compound  space group  case  functional  result
Ba2FeTaO6  Fm-3m  (111) surface, ending in half a plane of Fe over BaO3, from the bulk band edges  HSE06  surface ionization energy 4.9 eV
Pb4CdS5  R-3m  -  r2SCAN  hole mass (harmonic mean over directions) 0.261 m_e